Ti4Ag3AuZn8 [I4/mmm] by r2SCAN (remark: doubtful: it includes the strain energy of another functional's geometry) => ΔE_mix vs. P4/mmm TiAuZn2 and P4/mmm TiAgZn2 14.58 meV/atom